First-principles data

sulvanite Cu3VS4 by r2SCAN meta-GGA -> ΔE for S(s) release 1.03 eV/atom, mass of sulfur liberated in step 1 relative to initial sample mass 24.3 %